Calculated properties

We ran r2SCAN+U on Co2O3F (space group Cmce) and found that its elastic constant (C44) is 51.1 GPa, its elastic constant (C55) is 92.1 GPa and its elastic constant (C66) is 108 GPa.

When MgLu3O (space group Pm-3m) is calculated with DFT-r2SCAN (remark: without LO-TO splitting), the top optical phonon is 377 cm-1.

When BaNd2CoS5 (space group I4/mcm) (at a temperature of 600 K) is calculated with DFT-r2SCAN, the median free path (heat carriers) is 8.1 nm, the median speed (heat carriers) is 2.4 km/s and the median lifetime (heat carriers) is 3.3 ps.

When Sr2Lu2Cu2Se3S3 (space group Cm) (+1.5% [010] uniaxial strain) is calculated with DFT-r2SCAN, the static permittivity is 15.

We ran DFT-r2SCAN on antiperovskite Yb3PbO(221) surface and found that its surface energy is 1.1 J/m2.

We ran r2SCAN+rVV10 on CaO(100) with a Nb3Si2(100) overlayer and found that its shortest distance across is 2.02 Å and its interface dipole is 2.10 eV.

When PdSn11S24 (space group R-3) is calculated with HSE06+D3, the net moment is 0.0 μB/atom.

When Y2Rh3Ga (space group R-3m) is calculated with DFT-r2SCAN, the shear modulus is 52 GPa and the Young's modulus is 139 GPa.

We ran r2SCAN+U on TiMo(PO4)3 (space group R3c) and found that its quadrupole coupling size (Mo) is 8.62 MHz, its highest NQR line (Mo) is 2.59 MHz, its field gradient Vzz (P) is -2.08 ×10²¹ V/m² and its field gradient's asymmetry (P) is 0.28.

We ran Boltzmann equation in the hybrid HSE06 on Ga2Te3 (space group Cc) and found that its share of the lattice thermal conductivity that is tunnelling between modes at 300 K by the Boltzmann equation in HSE06 is 1.97 %, its ratio of the best direction's lattice thermal conductivity to the worst's at 300 K by the Boltzmann equation in HSE06 is 1.45, its lattice thermal conductivity in its worst direction at 300 K by the Boltzmann equation in HSE06 is 2.45 W/(m K), its mean width of the phonons, as a share of their frequency, at 300 K by the Boltzmann equation in HSE06 is 1.19 % and its mean lattice thermal conductivity in HSE06 at 300 K is 2.97 W/(m K). In experiments on Ga2Te3 (α, F-43m), the thermal conductivity is 0.47 W/(m K) (300 K).

We ran DFT-HSE06 on Li2CaPbCl6 (space group R3) and found that its lattice constant a is 6.825 Å and its lattice constant c is 18.33 Å.

We ran DFT-r2SCAN on YMg2Al5 (space group I4/mmm) and found that its width of hyperbolic range is 0.00 eV and its mean interband ε2 from 800 to 2500 nm is 59.

We ran DFT-r2SCAN on La3Ni2Ge3 (space group Cmcm) and found that its absorption of a small sphere in water (400 to 700 nm) is 15 μm²/μm³ and its absorption of a small sphere in water (700 to 1350 nm) is 6.2 μm²/μm³.

When BaSr3Pd (space group Cmc21) is calculated with DFT-PBEsol, the lattice constant a is 8.541 Å, the lattice constant b is 14.95 Å, the lattice constant c is 7.087 Å, the density is 3.719 g/cm³, the mean distance to the nearest neighbour is 2.990 Å and the shortest distance between two atoms is 2.968 Å.

When V2PdPtGe2 (space group Pmc21) is calculated with DFT-r2SCAN (remark: not the ground state), the net moment is 0.5 μB/atom.

We ran r2SCAN+U+rVV10 on RbVI3 (space group P63cm) and found that its mean field temperature is 220 K and its Curie Weiss temperature is -226 K.

We ran r2SCAN+rVV10 on ordered SnSe1.5S0.5 (space group P-1) and found that its shear modulus is 19.0 GPa, its Young's modulus is 47.5 GPa, its Poisson ratio is 0.25, its density is 5.39 g/cm³, its hydrostatic bulk modulus is 23.1 GPa and its universal anisotropy index is 5.8.

When AgSnIrS3 (space group Cmcm) is calculated with DFT-r2SCAN, the reflectance (450 nm) is 36 %, the reflectance (550 nm) is 41 %, the reflectance (633 nm) is 36 % and the reflectance (650 nm) is 37 %.

We ran r2SCAN+rVV10 on SnP2Se3S3 (space group R3) (at a temperature of 600 K) and found that its frequency below which heat is carried in 100 nm grains (50%) is 38 cm-1 and its frequency below which heat is carried in 100 nm grains (90%) is 65 cm-1.

We ran r2SCAN+U on SrZnCo(PO4)2 (space group P-1) and found that its bulk over shear modulus is 2.08, its longitudinal sound speed is 5.83 km/s, its transverse sound speed is 3.15 km/s, its mean sound speed is 3.52 km/s, its Debye temperature is 459 K and its minimum lattice thermal conductivity is 1.3 W/(m K).

When Zr2PtSi2 (space group Immm) is calculated with DFT-r2SCAN, the elastic Debye temperature is 449.3 K.

When Ca6Ag2P (space group P21/c) is calculated with DFT-r2SCAN, the volume is 32 Å³/atom.

We ran r2SCAN with HSE06 band edges on a ZrSi2 contact to O-terminated diamond(100) (remark: this method failed its lab check) and found that its electron barrier is 3.19 eV and its hole barrier is 2.11 eV.

When TiNb2Ga (space group P42/mmc) is calculated with BEEF-vdW, the volume is 17 Å³/atom.

We ran HSE06 with spin–orbit coupling on SrAs (space group P-62m) and found that its undoped conductivity over relaxation time (a, 300 K) is 1.4e-05 ×10¹⁸ per Ω m s, its undoped conductivity over relaxation time (a, 600 K) is 0.0077 ×10¹⁸ per Ω m s, its undoped conductivity over relaxation time (a, 900 K) is 0.080 ×10¹⁸ per Ω m s, its undoped conductivity over relaxation time (c, 300 K) is 8.4e-05 ×10¹⁸ per Ω m s, its undoped conductivity over relaxation time (c, 600 K) is 0.051 ×10¹⁸ per Ω m s and its undoped conductivity over relaxation time (c, 900 K) is 0.60 ×10¹⁸ per Ω m s.

We ran DFT-r2SCAN on β-Zn2V2O7(110) surface (space group C2/m) and found that its surface ionization energy is 7.7 eV.

We ran DFT-r2SCAN on Pt2Cu3Zn (space group P21/m) and found that its interband ε2 (3 eV) is 10 and its interband ε2 (5 eV) is 6.0.

When Nb2W6Mn(10-13) surface (space group P-3m1) is calculated with DFT-r2SCAN, the work function is 4.7 eV.

We ran DFT-r2SCAN on NiPd4Al5 (space group P4/mmm) and found that its field gradient Vzz (Ni) is -0.63 ×10²¹ V/m², its field gradient's asymmetry (Ni) is 0.00, its quadrupole coupling size (Ni) is 2.45 MHz and its highest NQR line (Ni) is 1.23 MHz.

We ran r2SCAN+rVV10 on Cs2SeI4 (space group I4/mmm) and found that its shear modulus is 5.7 GPa, its Young's modulus is 14.2 GPa, its Poisson ratio is 0.25, its density is 4.07 g/cm³, its hydrostatic bulk modulus is 9.7 GPa and its universal anisotropy index is 0.28.

When CdAl2SiN4 (space group Cmc21) is calculated with Boltzmann equation in r2SCAN+rVV10, the share of the lattice thermal conductivity that is tunnelling between modes at 300 K by the Boltzmann equation in r2SCAN is 0.46 %, the ratio of the best direction's lattice thermal conductivity to the worst's at 300 K by the Boltzmann equation in r2SCAN is 1.31, the lattice thermal conductivity in its worst direction at 300 K by the Boltzmann equation in r2SCAN is 49.25 W/(m K), the mean width of the phonons, as a share of their frequency, at 300 K by the Boltzmann equation in r2SCAN is 0.36 % and the mean lattice thermal conductivity in r2SCAN with dispersion forces at 300 K is 55.0 W/(m K).

We ran DFT-r2SCAN on Pt2CuGe4 (space group R-3m) and found that its states at the Fermi level is 0.36 per eV per atom.